{"compound": "LuPb2", "space_group": "I4/mmm", "system": "(101) facet, 7.3 Å film", "method": "r²SCAN", "specific surface energy [J/m2]": 0.67}
{"compound": "Cu2NiSi", "space_group": "P-3m1", "system": "(10-12) facet, no spin", "method": "r²SCAN", "specific surface energy [J/m2]": 0.86}
{"compound": "NiCuAl2", "space_group": "R3m", "system": "(11-20) surface, 5.5 Å film", "method": "r2SCAN+rVV10", "specific surface energy [J/m2]": 1.64}
{"compound": "C12H8MnN4S2", "space_group": "C2/c", "system": "(010) facet, terminated by 4 H (out of MnH4S2) over 2 C, 2 C, 2 C, 2 C, 2 H, C2N2, 2 H, MnS2 (out of MnH4S2) and 2 C", "method": "r2SCAN+rVV10", "specific surface energy [J/m2]": 0.26}
{"compound": "ordered Mg0.4Cd0.6Se", "space_group": "I-4m2", "system": "(001) facet, terminated by a half layer of Cd over Se, Mg, Se, Cd, Se and Cd", "method": "r2SCAN+rVV10", "specific surface energy [J/m2]": 0.63}
{"compound": "LiMgTi2TaC2O3", "space_group": "P21/m", "system": "(001) facet", "method": "r²SCAN", "specific surface energy [J/m2]": 1.41}
{"compound": "SrPdPt", "space_group": "Imma", "system": "(011) facet, terminated by a half layer of Pd over Sr", "method": "r²SCAN", "specific surface energy [J/m2]": 1.06}
{"compound": "ordered Hg0.8Cd0.2Te0.2Se0.8", "space_group": "I-4m2", "system": "(001) facet", "method": "r²SCAN", "specific surface energy [J/m2]": 0.13}